With r2SCAN+rVV10, we obtain for Ag2SnGeTe4 in Fmm2 a ΔE_hull of 73 meV/atom, a crystal binding energy relative to isolated atoms of 3.05 eV per atom, a total density of states (TDOS) at EF of 0.01 per eV per atom, a Sommerfeld constant without mass enhancement of 0.16 mJ/(mol K²), a calculated density of 6.01 g/cm³ and an energy of formation including the spin-orbit interaction of -0.057 eV per atom. Calculations on Ca3Ag2 in Immm with r²SCAN yield a ΔE_hull of 46 meV/atom, a crystal binding energy relative to isolated atoms of 2.62 eV per atom, a total density of states (TDOS) at EF of 0.70 per eV per atom, a Sommerfeld constant without mass enhancement of 8.30 mJ/(mol K²) and a calculated density of 3.82 g/cm³. Calculations on Sn₄As₃S in Amm2, #38 with r²SCAN yield a ΔE_hull of 64 meV/atom, a crystal binding energy relative to isolated atoms of 3.19 eV per atom, a total density of states (TDOS) at EF of 0.37 per eV per atom, a Sommerfeld constant without mass enhancement of 6.88 mJ/(mol K²), a calculated density of 6.31 g/cm³ and an energy of formation including the spin-orbit interaction of -0.110 eV per atom. With r2SCAN+rVV10, we obtain for BiAuCa₂ in P4/mmm, #123 a ΔE_hull of 113 meV/atom, a crystal binding energy relative to isolated atoms of 3.55 eV per atom, a total density of states (TDOS) at EF of 0.27 per eV per atom, a Sommerfeld constant without mass enhancement of 2.56 mJ/(mol K²), a calculated density of 7.58 g/cm³ and an energy of formation including the spin-orbit interaction of -0.833 eV per atom. With r2SCAN+rVV10, we obtain for SnGaSe in R3̄m, #166 a ΔE_hull of 189 meV/atom, a crystal binding energy relative to isolated atoms of 3.33 eV per atom, a total density of states (TDOS) at EF of 0.20 per eV per atom, a Sommerfeld constant without mass enhancement of 1.44 mJ/(mol K²), a calculated density of 5.26 g/cm³ and an energy of formation including the spin-orbit interaction of -0.262 eV per atom. Calculations on AlGd₂Ge₂ in C2/c, #15 with r²SCAN yield a ΔE_hull of 0.0 meV/atom, a crystal binding energy relative to isolated atoms of 4.67 eV per atom, a total density of states (TDOS) at EF of 0.22 per eV per atom, a Sommerfeld constant without mass enhancement of 2.60 mJ/(mol K²) and a calculated density of 7.46 g/cm³. Calculations on Ca2PdSn2 in C2/m with r²SCAN yield a ΔE_hull of 6 meV/atom, a crystal binding energy relative to isolated atoms of 3.76 eV per atom, a total density of states (TDOS) at EF of 0.38 per eV per atom, a Sommerfeld constant without mass enhancement of 4.45 mJ/(mol K²), a calculated density of 5.46 g/cm³ and an energy of formation including the spin-orbit interaction of -0.803 eV per atom. Calculations on ordered In₀.₅Al₀.₅Sb in P4̄m2, #115 with first-order quasi-harmonic phonons in HSE06 (with r2SCAN's k-mesh correction) yield a Reuss bulk modulus BR at room temperature (HSE06) of 48.9 GPa, a HSE06 mean CLTE, 300 K to 1000 K of 5.6 ppm/K, an orientationally averaged CLTE at room temperature calculated with HSE06 of 5.1 ppm/K, a HSE06-calculated mean Grüneisen constant at room temperature of 0.63, a heat capacity at constant pressure at 300 K by HSE06 of 47.0 J/(mol K) and a (∂P/∂T)_V at room temperature (HSE06) of 0.76 MPa/K. With r2SCAN+rVV10, we obtain for MoWTeSeS₂ in P3m1, #156 a ΔE_hull of 95 meV/atom, a crystal binding energy relative to isolated atoms of 4.92 eV per atom, a total density of states (TDOS) at EF of 0.05 per eV per atom, a Sommerfeld constant without mass enhancement of 0.72 mJ/(mol K²), a calculated density of 7.46 g/cm³ and an energy of formation including the spin-orbit interaction of -0.614 eV per atom. With r²SCAN, we obtain for Sc2CoRh5B2 in P4/mbm a ΔE_hull of 0.0 meV/atom, a crystal binding energy relative to isolated atoms of 6.00 eV per atom, a total density of states (TDOS) at EF of 0.49 per eV per atom, a Sommerfeld constant without mass enhancement of 11.5 mJ/(mol K²) and a calculated density of 8.72 g/cm³. With r2SCAN+rVV10, we obtain for SnHgCu₂Te₂Se₂ in C2, #5 a ΔE_hull of 23 meV/atom, a crystal binding energy relative to isolated atoms of 3.09 eV per atom, a total density of states (TDOS) at EF of 0.011 per eV per atom, a Sommerfeld constant without mass enhancement of 0.24 mJ/(mol K²), a calculated density of 6.63 g/cm³ and an energy of formation including the spin-orbit interaction of -0.234 eV per atom. With r2SCAN+U, we obtain for dicobalt trioxide (Co2O3) in Pbca, #61 a vibrational entropy at 50 K of 1.0 J/(mol K), a vibrational entropy at 100 K of 6.0 J/(mol K), a vibrational entropy at 200 K of 28.5 J/(mol K), a vibrational entropy at 298 K of 55.0 J/(mol K), a vibrational entropy at 600 K of 123.0 J/(mol K) and a vibrational entropy at 1000 K of 182.0 J/(mol K). With r²SCAN, we obtain for CoPt7 in Fm-3m a vibrational entropy at 50 K of 40.0 J/(mol K), a vibrational entropy at 100 K of 121.6 J/(mol K), a vibrational entropy at 200 K of 240.0 J/(mol K), a vibrational entropy at 298 K of 316.0 J/(mol K), a vibrational entropy at 600 K of 452.8 J/(mol K) and a vibrational entropy at 1000 K of 554.4 J/(mol K). Calculations on PdRh₂Zr₃ in P4/mmm, #123 with r²SCAN yield a ΔE_hull of 82 meV/atom, a crystal binding energy relative to isolated atoms of 6.07 eV per atom, a total density of states (TDOS) at EF of 0.91 per eV per atom, a Sommerfeld constant without mass enhancement of 12.90 mJ/(mol K²) and a calculated density of 9.02 g/cm³. Calculations on Ru₃MoSc₂ in Cmmm, #65 with r²SCAN yield a ΔE_hull of 22 meV/atom, a crystal binding energy relative to isolated atoms of 5.86 eV per atom, a total density of states (TDOS) at EF of 0.37 per eV per atom, a Sommerfeld constant without mass enhancement of 5.22 mJ/(mol K²) and a calculated density of 8.60 g/cm³. With r²SCAN, we obtain for Rh₆MoMg₅ in Immm, #71 a ΔE_hull of 0.0 meV/atom, a crystal binding energy relative to isolated atoms of 4.38 eV per atom, a total density of states (TDOS) at EF of 0.37 per eV per atom, a Sommerfeld constant without mass enhancement of 10.6 mJ/(mol K²) and a calculated density of 7.83 g/cm³. With r²SCAN, we obtain for PtHf₆As₂ in P6̄2m, #189 a ΔE_hull of 40 meV/atom, a crystal binding energy relative to isolated atoms of 6.36 eV per atom, a total density of states (TDOS) at EF of 0.53 per eV per atom, a Sommerfeld constant without mass enhancement of 11.25 mJ/(mol K²), a calculated density of 13.43 g/cm³ and an energy of formation including the spin-orbit interaction of -0.858 eV per atom. With PBEsol+DMFT, we obtain for the (100) surface of SrRhNiGa2 in I-4m2 (8.2 Å film) a γ of 7.730 mJ/(mol K²). With r²SCAN, we obtain for InSc₂C MAX phase a ΔE_hull of 4 meV/atom, a crystal binding energy relative to isolated atoms of 5.20 eV per atom, a total density of states (TDOS) at EF of 0.26 per eV per atom, a Sommerfeld constant without mass enhancement of 2.44 mJ/(mol K²) and a calculated density of 4.85 g/cm³. Calculations on Sn₂ZnRhSr in P4/nmm, #129 with r²SCAN yield a ΔE_hull of 40 meV/atom, a crystal binding energy relative to isolated atoms of 3.61 eV per atom, a total density of states (TDOS) at EF of 0.41 per eV per atom, a Sommerfeld constant without mass enhancement of 4.85 mJ/(mol K²), a calculated density of 7.04 g/cm³ and an energy of formation including the spin-orbit interaction of -0.559 eV per atom. With r²SCAN, we obtain for InZnNbTi in Pmmm, #47 a ΔE_hull of 39 meV/atom, a crystal binding energy relative to isolated atoms of 3.94 eV per atom, a total density of states (TDOS) at EF of 0.52 per eV per atom, a Sommerfeld constant without mass enhancement of 4.92 mJ/(mol K²) and a calculated density of 7.71 g/cm³. Calculations on Bi₃LaS₆ in P2₁/m, #11 with r2SCAN+rVV10 yield a vibrational entropy at 50 K of 59 J/(mol K), a vibrational entropy at 100 K of 144 J/(mol K), a vibrational entropy at 200 K of 280 J/(mol K), a vibrational entropy at 298 K of 371 J/(mol K), a vibrational entropy at 600 K of 540 J/(mol K) and a vibrational entropy at 1000 K of 666 J/(mol K). With r²SCAN, we obtain for PdFe₄Zr₅ in P4/mmm, #123 a ΔE_hull of 103 meV/atom, a crystal binding energy relative to isolated atoms of 5.28 eV per atom, a total density of states (TDOS) at EF of 0.78 per eV per atom, a Sommerfeld constant without mass enhancement of 18.3 mJ/(mol K²) and a calculated density of 7.65 g/cm³. With r²SCAN, we obtain for AlMnV₆ in Amm2, #38 a ΔE_hull of 95 meV/atom, a crystal binding energy relative to isolated atoms of 4.46 eV per atom, a total density of states (TDOS) at EF of 0.98 per eV per atom, a Sommerfeld constant without mass enhancement of 18.40 mJ/(mol K²) and a calculated density of 6.09 g/cm³. With PBEsol+DMFT, we obtain for the (0001) SnNiSb surface in R3̄m, #166 (film 14.1 angstroms in thickness) a γ of 4.989 mJ/(mol K²). Calculations on the (100) WV₂TiN₂ surface in Imm2, #44 (film 3.9 angstroms in thickness) with PBEsol+DMFT yield a γ of 9.480 mJ/(mol K²). With r²SCAN, we obtain for Pd8SnAs2 in C2/m a ΔE_hull of 26 meV/atom, a crystal binding energy relative to isolated atoms of 4.21 eV per atom, a total density of states (TDOS) at EF of 0.38 per eV per atom, a Sommerfeld constant without mass enhancement of 9.8 mJ/(mol K²), a calculated density of 10.72 g/cm³ and an energy of formation including the spin-orbit interaction of -0.408 eV per atom. With r²SCAN, we obtain for BaSr5Ca6 in Immm a ΔE_hull of 33 meV/atom, a crystal binding energy relative to isolated atoms of 1.93 eV per atom, a total density of states (TDOS) at EF of 1.14 per eV per atom, a Sommerfeld constant without mass enhancement of 32.4 mJ/(mol K²) and a calculated density of 2.24 g/cm³. With r²SCAN, we obtain for In₅Ni₃Sc₂ in Cmc2₁, #36 a ΔE_hull of 52 meV/atom, a crystal binding energy relative to isolated atoms of 3.76 eV per atom, a total density of states (TDOS) at EF of 0.50 per eV per atom, a Sommerfeld constant without mass enhancement of 11.9 mJ/(mol K²) and a calculated density of 7.54 g/cm³. With r²SCAN, we obtain for Mg₂SrS₃ in P3̄m1, #164 a vibrational entropy at 50 K of 10.2 J/(mol K), a vibrational entropy at 100 K of 46.2 J/(mol K), a vibrational entropy at 200 K of 119.4 J/(mol K), a vibrational entropy at 298 K of 172.2 J/(mol K), a vibrational entropy at 600 K of 272.4 J/(mol K) and a vibrational entropy at 1000 K of 348.0 J/(mol K). With GGA-PBEsol, we obtain for PtHfSi in Pnma, #62 a lowest q = 0 optical phonon frequency ν_opt (minus sign if imaginary) of 77.19 1/cm, a directionally averaged linear coefficient of thermal expansion (CTE) at room temperature of 7.605 ppm/K, a Grüneisen parameter at room temperature of 2.001, an isobaric heat capacity Cp at room temperature of 68.94 J/(mol K) and a S(298.15 K) of 94.14 J/(mol K). With r²SCAN, we obtain for Sc3Pt3Al8 in C2/m a ΔE_hull of 71 meV/atom, a crystal binding energy relative to isolated atoms of 5.01 eV per atom, a total density of states (TDOS) at EF of 0.34 per eV per atom, a Sommerfeld constant without mass enhancement of 11.1 mJ/(mol K²), a calculated density of 6.58 g/cm³ and an energy of formation including the spin-orbit interaction of -0.869 eV per atom.